r²SCAN run on AgBS2 (R3c) finished: largest thickness-shear coupling k² = 2.2 %, highest transverse thin-film piezoelectric coefficient e_31,f = 0.18 C/m², maximum piezoelectric energy-harvesting figure of merit (FOM) = 0.6 GPa
vdW-DF-C09 run on cubic Ba2GaSbO6 (Fm-3m) finished: computed band gap E_g = 0.00 eV
isotropic Eliashberg theory in r²SCAN run on orthorhombic Sc3O2N (Immm) finished: T_c (iso. Eliashberg, r2SCAN) = 1.2 K
r²SCAN+rVV10 shifted to the HSE06 gap run on tetragonal Sb2OS2 (antimony oxysulfide) (P4/nmm) finished: long-wavelength refractive index = 5.50, high-frequency relative permittivity = 30.3, n at 589 nm = 2.74, static electronic birefringence = 3.211, birefringence at 589 nm = 0.668, direct absorption edge (α = 1 μm⁻¹) = 0.47 eV; vs measured: Sb2OS2 (kermesite, P-1): refractive index 2.75 (at 589 nm, anisotropic crystal)
r²SCAN+U run on monoclinic Li5PuO6 (C2/m) finished: ⟨q_Bader⟩(Li) = 0.90 e, ⟨q_Bader⟩(Pu) = 2.68 e, ⟨q_Bader⟩(O) = -1.20 e
r²SCAN+rVV10 run on tetragonal FeTe (iron(II) telluride) (I-4m2) finished: B_0 = 47 GPa
r²SCAN run on Mg2RhGa6 (P-3m1) finished: energy width ΔE of the hyperbolic window = 0.00 eV, average interband dielectric loss factor ε″ over the 800–2500 nm band = 53
r²SCAN run on rhombohedral Y2Ga2Al3As7 (R3m) finished: theoretical density = 4.269 g/cc, average nearest-neighbor distance = 2.502 angstrom, a-axis lattice constant = 4.111 angstrom, c-axis length = 73.56 angstrom, mean Y-site bond distance (CN = 4) = 2.741 angstrom
r²SCAN+rVV10 run on C12N2Br2F8 (P21/c) finished: m_e* = 11.00 mₑ
r²SCAN run on orthorhombic SrZnP2 (Pnma) finished: solar-weighted absorptance of an optically thick sample = 68 %, luminous transmittance T_lum for a 10 nm thin film = 54 %, energy width ΔE of the hyperbolic window = 0.00 eV, average interband dielectric loss factor ε″ over the 800–2500 nm band = 5.8
r²SCAN+U run on rhombohedral LiV2O4 (R-3m) finished: imaginary part of the dielectric constant due to interband transitions at 3 eV = 0.15, imaginary part of the dielectric constant due to interband transitions at 5 eV = 3.5
r²SCAN+rVV10 run on monoclinic Ag2ZnSiO4 (Pc) finished: ΔE_f = -1.63 eV atom⁻¹
r²SCAN run on Ti4CrTc5 (P4/mmm) finished: imaginary part of the dielectric constant due to interband transitions at 0.5 eV = 58, imaginary part of the dielectric constant due to interband transitions at 0.75 eV = 48, imaginary part of the dielectric constant due to interband transitions at 1 eV = 44, imaginary part of the dielectric constant due to interband transitions at 1.25 eV = 39, imaginary part of the dielectric constant due to interband transitions at 1.5 eV = 34, imaginary part of the dielectric constant due to interband transitions at 2 eV = 23
r²SCAN+rVV10 run on Pmn21 Cu2MgSiS4(010) on Pbcn MgTe2O5(010) finished: interfacial work of separation = 0.569 J/m^2, shortest interfacial contact distance = 2.03 angstrom, dipole-induced potential shift at the interface = 0.497 eV
r²SCAN+U run on triclinic Mn4(PO4)3 (P-1) finished: average volume per atom = 13.2 A^3/atom
GGA-PBEsol run on orthorhombic TaV2W2Mo (Amm2) finished: average volume per atom = 15.0 A^3/atom
r²SCAN + SOC run on orthorhombic Ag2SnSeS2 (Cmc21), free holes (remark: The undoped crystal's own electrons and holes change the coefficient by 10 μV/K or more up to 10¹⁹ per cm³ at 600 K and up to 10²⁰ at 900 K, and the second set's often at heavier doping and lower temperature too. Those values, of which some even have their sign reversed, hang on the gap, and on giving electrons and holes the same relaxation time. r2SCAN usually makes a gap too narrow. HSE06 gives these bands a gap of 1.04 eV) finished: Seebeck coefficient at 900 K and a carrier concentration of 1e+18 cm⁻³ = -171 μV K⁻¹, Seebeck coefficient at 900 K and a carrier concentration of 1e+19 cm⁻³ = 106 μV K⁻¹, Seebeck coefficient at 900 K and a carrier concentration of 1e+20 cm⁻³ = 355 μV K⁻¹, Seebeck coefficient at 900 K and a carrier concentration of 1e+21 cm⁻³ = 173 μV K⁻¹
GGA-PBEsol run on Ti3Cr2C2N3 (I4mm), on the lattice of Zr3Cr2C2N3 finished: computed band gap E_g = 0.00 eV
r²SCAN+rVV10 run on hexagonal CrMoSe4 (P-6m2) finished: F_vib including zero-point energy at 50 K = 36 meV atom⁻¹, F_vib including zero-point energy at 100 K = 33 meV atom⁻¹, F_vib including zero-point energy at 200 K = 17 meV atom⁻¹, F_vib including zero-point energy at 298 K = -10 meV atom⁻¹, F_vib including zero-point energy at 600 K = -133 meV atom⁻¹, F_vib including zero-point energy at 1000 K = -355 meV atom⁻¹
r²SCAN+rVV10 run on tetragonal Hg3BeTe4 (I-42m) finished: constant-volume specific heat (Cv, 298 K) = 0.169 J g⁻¹ K⁻¹
r²SCAN+rVV10 with HSE06 band edges run on orthorhombic ordered Hg0.5Cd0.5S (Pna21), S-on-Cd antisite (S_Cd) (remark: further charges may be stable) finished: transition level ε(2+/+) measured from the VBM = 0.36 eV, transition level ε(2+/+) measured down from the CBM = 0.97 eV, transition level ε(+/0) measured from the VBM = 0.67 eV, transition level ε(+/0) measured down from the CBM = 0.66 eV
HSE run on ZnTe (F-43m), interstitial H finished: transition level ε(+/-) measured from the VBM = 1.16 eV, transition level ε(+/-) measured down from the CBM = 1.16 eV
GGA-PBEsol run on rhombohedral MgInAlO4 (R3m) finished: ΔE_f = -2.48 eV atom⁻¹
GGA-PBEsol run on Li4AgCl5 (R3m), on the lattice of Li4AgBr5 finished: static relative permittivity = 7.1